Formula  Symmetry  Theory  Offset of the lowest direct gap above the band gap calculated with DD-RSH-CAM [eV]
InScS$_{3}$  I4$_{1}$md  DD-RSH-CAM with spin-orbit coupling  0.01
MgAuInS3  R3m  DD-RSH-CAM with spin-orbit coupling  0.05